{"formula": "ScMn5Pt6", "sg": "#65", "xc": "r²SCAN", "unscreened plasma frequency [eV]": 3.00, "Fermi velocity vF (rms) [×10⁵ m/s]": 4.60, "resistivity–mean free path product (ρλ) [×10⁻¹⁶ Ω m²]": 26.9, "plasma frequency along the direction where it is lowest [eV]": 2.03, "largest principal value of ωp [eV]": 4.00, "electrical resistivity times electron mean free path (ρ·λ) for transport along the best axis [×10⁻¹⁶ Ω m²]": 14.3}
{"formula": "Bi5Cu2O12", "sg": "#12", "xc": "r²SCAN+U", "unscreened plasma frequency [eV]": 1.04, "Fermi velocity vF (rms) [×10⁵ m/s]": 1.57, "resistivity–mean free path product (ρλ) [×10⁻¹⁶ Ω m²]": 77.4, "plasma frequency along the direction where it is lowest [eV]": 0.82, "largest principal value of ωp [eV]": 1.26, "electrical resistivity times electron mean free path (ρ·λ) for transport along the best axis [×10⁻¹⁶ Ω m²]": 53.9}
{"formula": "RhPd4Ag", "sg": "Fddd", "xc": "r²SCAN", "unscreened plasma frequency [eV]": 4.11, "Fermi velocity vF (rms) [×10⁵ m/s]": 3.88, "resistivity–mean free path product (ρλ) [×10⁻¹⁶ Ω m²]": 14.0, "plasma frequency along the direction where it is lowest [eV]": 3.52, "largest principal value of ωp [eV]": 4.86, "electrical resistivity times electron mean free path (ρ·λ) for transport along the best axis [×10⁻¹⁶ Ω m²]": 9.94}
{"formula": "SrCaPt", "sg": "Pnma", "xc": "r²SCAN", "unscreened plasma frequency [eV]": 2.46, "Fermi velocity vF (rms) [×10⁵ m/s]": 4.73, "resistivity–mean free path product (ρλ) [×10⁻¹⁶ Ω m²]": 39.9, "plasma frequency along the direction where it is lowest [eV]": 2.37, "largest principal value of ωp [eV]": 2.51, "electrical resistivity times electron mean free path (ρ·λ) for transport along the best axis [×10⁻¹⁶ Ω m²]": 38.1}
{"formula": "FeIr2", "sg": "#63", "xc": "r²SCAN", "unscreened plasma frequency [eV]": 3.49, "Fermi velocity vF (rms) [×10⁵ m/s]": 2.77, "resistivity–mean free path product (ρλ) [×10⁻¹⁶ Ω m²]": 12.4, "plasma frequency along the direction where it is lowest [eV]": 3.16, "largest principal value of ωp [eV]": 4.06, "electrical resistivity times electron mean free path (ρ·λ) for transport along the best axis [×10⁻¹⁶ Ω m²]": 9.74}
{"formula": "K2TlPbBr6", "sg": "#14", "xc": "r²SCAN+rVV10", "unscreened plasma frequency [eV]": 1.57, "Fermi velocity vF (rms) [×10⁵ m/s]": 2.73, "resistivity–mean free path product (ρλ) [×10⁻¹⁶ Ω m²]": 57.8, "plasma frequency along the direction where it is lowest [eV]": 1.53, "largest principal value of ωp [eV]": 1.61, "electrical resistivity times electron mean free path (ρ·λ) for transport along the best axis [×10⁻¹⁶ Ω m²]": 54.1}
{"formula": "CeRh6Ge4", "sg": "#187", "xc": "r²SCAN", "unscreened plasma frequency [eV]": 2.29, "Fermi velocity vF (rms) [×10⁵ m/s]": 2.21, "resistivity–mean free path product (ρλ) [×10⁻¹⁶ Ω m²]": 25.7, "plasma frequency along the direction where it is lowest [eV]": 2.04, "largest principal value of ωp [eV]": 2.72, "electrical resistivity times electron mean free path (ρ·λ) for transport along the best axis [×10⁻¹⁶ Ω m²]": 17.9}
{"formula": "Mg2NiSn2", "sg": "#12", "xc": "r²SCAN", "unscreened plasma frequency [eV]": 3.91, "Fermi velocity vF (rms) [×10⁵ m/s]": 6.20, "resistivity–mean free path product (ρλ) [×10⁻¹⁶ Ω m²]": 21.9, "plasma frequency along the direction where it is lowest [eV]": 3.40, "largest principal value of ωp [eV]": 4.65, "electrical resistivity times electron mean free path (ρ·λ) for transport along the best axis [×10⁻¹⁶ Ω m²]": 17.2}
{"formula": "Ni5Pt", "sg": "#189", "xc": "r²SCAN", "unscreened plasma frequency [eV]": 5.61, "Fermi velocity vF (rms) [×10⁵ m/s]": 3.14, "resistivity–mean free path product (ρλ) [×10⁻¹⁶ Ω m²]": 6.93, "plasma frequency along the direction where it is lowest [eV]": 5.42, "largest principal value of ωp [eV]": 5.70, "electrical resistivity times electron mean free path (ρ·λ) for transport along the best axis [×10⁻¹⁶ Ω m²]": 6.22}
{"formula": "Sr2CuSn3", "sg": "#69", "xc": "r²SCAN", "unscreened plasma frequency [eV]": 1.75, "Fermi velocity vF (rms) [×10⁵ m/s]": 4.33, "resistivity–mean free path product (ρλ) [×10⁻¹⁶ Ω m²]": 73.0, "plasma frequency along the direction where it is lowest [eV]": 1.33, "largest principal value of ωp [eV]": 1.92, "electrical resistivity times electron mean free path (ρ·λ) for transport along the best axis [×10⁻¹⁶ Ω m²]": 58.0}
{"formula": "WCo5Ga4", "sg": "#123", "xc": "r²SCAN", "unscreened plasma frequency [eV]": 3.73, "Fermi velocity vF (rms) [×10⁵ m/s]": 4.87, "resistivity–mean free path product (ρλ) [×10⁻¹⁶ Ω m²]": 18.8, "plasma frequency along the direction where it is lowest [eV]": 2.38, "largest principal value of ωp [eV]": 4.24, "electrical resistivity times electron mean free path (ρ·λ) for transport along the best axis [×10⁻¹⁶ Ω m²]": 14.6}
{"formula": "YCu4Sn", "sg": "#216", "xc": "r²SCAN", "unscreened plasma frequency [eV]": 4.67, "Fermi velocity vF (rms) [×10⁵ m/s]": 4.90, "resistivity–mean free path product (ρλ) [×10⁻¹⁶ Ω m²]": 11.7}
{"formula": "Ru4PdAl5", "sg": "#123", "xc": "r²SCAN", "unscreened plasma frequency [eV]": 5.90, "Fermi velocity vF (rms) [×10⁵ m/s]": 5.30, "resistivity–mean free path product (ρλ) [×10⁻¹⁶ Ω m²]": 9.09, "plasma frequency along the direction where it is lowest [eV]": 4.42, "largest principal value of ωp [eV]": 6.51, "electrical resistivity times electron mean free path (ρ·λ) for transport along the best axis [×10⁻¹⁶ Ω m²]": 7.16}
{"formula": "SrMg5Zn2", "sg": "Immm", "xc": "r²SCAN", "unscreened plasma frequency [eV]": 5.70, "Fermi velocity vF (rms) [×10⁵ m/s]": 8.24, "resistivity–mean free path product (ρλ) [×10⁻¹⁶ Ω m²]": 12.9, "plasma frequency along the direction where it is lowest [eV]": 5.21, "largest principal value of ωp [eV]": 6.37, "electrical resistivity times electron mean free path (ρ·λ) for transport along the best axis [×10⁻¹⁶ Ω m²]": 11.0}
{"formula": "InAs3", "sg": "#166", "xc": "r²SCAN", "unscreened plasma frequency [eV]": 2.60, "Fermi velocity vF (rms) [×10⁵ m/s]": 5.51, "resistivity–mean free path product (ρλ) [×10⁻¹⁶ Ω m²]": 46.1, "plasma frequency along the direction where it is lowest [eV]": 2.31, "largest principal value of ωp [eV]": 2.73, "electrical resistivity times electron mean free path (ρ·λ) for transport along the best axis [×10⁻¹⁶ Ω m²]": 40.9}
{"formula": "SrCo2Al9", "sg": "I41/amd", "xc": "r²SCAN", "unscreened plasma frequency [eV]": 2.23, "Fermi velocity vF (rms) [×10⁵ m/s]": 2.67, "resistivity–mean free path product (ρλ) [×10⁻¹⁶ Ω m²]": 28.8, "plasma frequency along the direction where it is lowest [eV]": 1.68, "largest principal value of ωp [eV]": 3.05, "electrical resistivity times electron mean free path (ρ·λ) for transport along the best axis [×10⁻¹⁶ Ω m²]": 16.3}
{"formula": "YMg3Pt12", "sg": "#123", "xc": "r²SCAN", "unscreened plasma frequency [eV]": 4.71, "Fermi velocity vF (rms) [×10⁵ m/s]": 3.86, "resistivity–mean free path product (ρλ) [×10⁻¹⁶ Ω m²]": 9.56, "plasma frequency along the direction where it is lowest [eV]": 3.85, "largest principal value of ωp [eV]": 5.09, "electrical resistivity times electron mean free path (ρ·λ) for transport along the best axis [×10⁻¹⁶ Ω m²]": 8.34}
{"formula": "Dy5Si3B", "sg": "#193", "xc": "r²SCAN", "unscreened plasma frequency [eV]": 2.25, "Fermi velocity vF (rms) [×10⁵ m/s]": 2.40, "resistivity–mean free path product (ρλ) [×10⁻¹⁶ Ω m²]": 25.3, "plasma frequency along the direction where it is lowest [eV]": 1.64, "largest principal value of ωp [eV]": 3.13, "electrical resistivity times electron mean free path (ρ·λ) for transport along the best axis [×10⁻¹⁶ Ω m²]": 13.1}
{"formula": "V6MnGa5", "sg": "#65", "xc": "r²SCAN", "unscreened plasma frequency [eV]": 2.04, "Fermi velocity vF (rms) [×10⁵ m/s]": 2.62, "resistivity–mean free path product (ρλ) [×10⁻¹⁶ Ω m²]": 34.3, "plasma frequency along the direction where it is lowest [eV]": 1.49, "largest principal value of ωp [eV]": 2.36, "electrical resistivity times electron mean free path (ρ·λ) for transport along the best axis [×10⁻¹⁶ Ω m²]": 27.8}
{"formula": "Ce6Mg23P", "sg": "Fm-3m", "xc": "r²SCAN", "unscreened plasma frequency [eV]": 1.98, "Fermi velocity vF (rms) [×10⁵ m/s]": 2.64, "resistivity–mean free path product (ρλ) [×10⁻¹⁶ Ω m²]": 38.5, "spin polarisation of the current [%]": -5}
{"formula": "LiMgGe", "sg": "Pmmn", "xc": "r²SCAN", "unscreened plasma frequency [eV]": 5.59, "Fermi velocity vF (rms) [×10⁵ m/s]": 12.3, "resistivity–mean free path product (ρλ) [×10⁻¹⁶ Ω m²]": 20.4, "plasma frequency along the direction where it is lowest [eV]": 1.33, "largest principal value of ωp [eV]": 8.69, "electrical resistivity times electron mean free path (ρ·λ) for transport along the best axis [×10⁻¹⁶ Ω m²]": 9.32}
{"formula": "AuInZrTe3", "sg": "#63", "xc": "r²SCAN+rVV10", "unscreened plasma frequency [eV]": 0.89, "Fermi velocity vF (rms) [×10⁵ m/s]": 2.74, "resistivity–mean free path product (ρλ) [×10⁻¹⁶ Ω m²]": 191, "plasma frequency along the direction where it is lowest [eV]": 0.43, "largest principal value of ωp [eV]": 1.25, "electrical resistivity times electron mean free path (ρ·λ) for transport along the best axis [×10⁻¹⁶ Ω m²]": 103}
{"formula": "Ni3PdCu", "sg": "#12", "xc": "r²SCAN", "unscreened plasma frequency [eV]": 5.17, "Fermi velocity vF (rms) [×10⁵ m/s]": 3.58, "resistivity–mean free path product (ρλ) [×10⁻¹⁶ Ω m²]": 9.85, "plasma frequency along the direction where it is lowest [eV]": 4.91, "largest principal value of ωp [eV]": 5.62, "electrical resistivity times electron mean free path (ρ·λ) for transport along the best axis [×10⁻¹⁶ Ω m²]": 7.95}
{"formula": "Pd8Sn2Sb", "sg": "#12", "xc": "r²SCAN", "unscreened plasma frequency [eV]": 5.14, "Fermi velocity vF (rms) [×10⁵ m/s]": 6.55, "resistivity–mean free path product (ρλ) [×10⁻¹⁶ Ω m²]": 13.0, "plasma frequency along the direction where it is lowest [eV]": 4.53, "largest principal value of ωp [eV]": 5.61, "electrical resistivity times electron mean free path (ρ·λ) for transport along the best axis [×10⁻¹⁶ Ω m²]": 11.3}
{"formula": "TaRh2Zn", "sg": "Fm-3m", "xc": "r²SCAN", "unscreened plasma frequency [eV]": 3.90, "Fermi velocity vF (rms) [×10⁵ m/s]": 3.54, "resistivity–mean free path product (ρλ) [×10⁻¹⁶ Ω m²]": 12.4}
{"formula": "Nb5SnGe2", "sg": "#140", "xc": "r²SCAN", "unscreened plasma frequency [eV]": 3.58, "Fermi velocity vF (rms) [×10⁵ m/s]": 4.20, "resistivity–mean free path product (ρλ) [×10⁻¹⁶ Ω m²]": 17.1, "plasma frequency along the direction where it is lowest [eV]": 3.31, "largest principal value of ωp [eV]": 4.08, "electrical resistivity times electron mean free path (ρ·λ) for transport along the best axis [×10⁻¹⁶ Ω m²]": 13.9}
{"formula": "Mg4RhAg2", "sg": "#166", "xc": "r²SCAN", "unscreened plasma frequency [eV]": 5.56, "Fermi velocity vF (rms) [×10⁵ m/s]": 7.49, "resistivity–mean free path product (ρλ) [×10⁻¹⁶ Ω m²]": 12.4, "plasma frequency along the direction where it is lowest [eV]": 4.83, "largest principal value of ωp [eV]": 5.89, "electrical resistivity times electron mean free path (ρ·λ) for transport along the best axis [×10⁻¹⁶ Ω m²]": 11.4}
{"formula": "Pd2Cu5Au2", "sg": "#12", "xc": "r²SCAN", "unscreened plasma frequency [eV]": 6.53, "Fermi velocity vF (rms) [×10⁵ m/s]": 8.68, "resistivity–mean free path product (ρλ) [×10⁻¹⁶ Ω m²]": 10.4, "plasma frequency along the direction where it is lowest [eV]": 6.29, "largest principal value of ωp [eV]": 6.66, "electrical resistivity times electron mean free path (ρ·λ) for transport along the best axis [×10⁻¹⁶ Ω m²]": 9.30}
{"formula": "Sr6ZnAl2", "sg": "Immm", "xc": "r²SCAN", "unscreened plasma frequency [eV]": 1.50, "Fermi velocity vF (rms) [×10⁵ m/s]": 2.31, "resistivity–mean free path product (ρλ) [×10⁻¹⁶ Ω m²]": 54.2, "plasma frequency along the direction where it is lowest [eV]": 1.21, "largest principal value of ωp [eV]": 1.64, "electrical resistivity times electron mean free path (ρ·λ) for transport along the best axis [×10⁻¹⁶ Ω m²]": 46.4}
{"formula": "NbNiIr2", "sg": "P4/mmm", "xc": "r²SCAN", "unscreened plasma frequency [eV]": 4.27, "Fermi velocity vF (rms) [×10⁵ m/s]": 5.21, "resistivity–mean free path product (ρλ) [×10⁻¹⁶ Ω m²]": 15.4, "plasma frequency along the direction where it is lowest [eV]": 3.78, "largest principal value of ωp [eV]": 4.49, "electrical resistivity times electron mean free path (ρ·λ) for transport along the best axis [×10⁻¹⁶ Ω m²]": 13.9}
{"formula": "Sr2InGa3", "sg": "#8", "xc": "r²SCAN", "unscreened plasma frequency [eV]": 2.60, "Fermi velocity vF (rms) [×10⁵ m/s]": 6.07, "resistivity–mean free path product (ρλ) [×10⁻¹⁶ Ω m²]": 47.2, "plasma frequency along the direction where it is lowest [eV]": 2.24, "largest principal value of ωp [eV]": 3.10, "electrical resistivity times electron mean free path (ρ·λ) for transport along the best axis [×10⁻¹⁶ Ω m²]": 34.0}
{"formula": "Zr2Ir2Au", "sg": "#127", "xc": "r²SCAN", "unscreened plasma frequency [eV]": 4.29, "Fermi velocity vF (rms) [×10⁵ m/s]": 5.06, "resistivity–mean free path product (ρλ) [×10⁻¹⁶ Ω m²]": 14.6, "plasma frequency along the direction where it is lowest [eV]": 3.71, "largest principal value of ωp [eV]": 4.56, "electrical resistivity times electron mean free path (ρ·λ) for transport along the best axis [×10⁻¹⁶ Ω m²]": 12.8}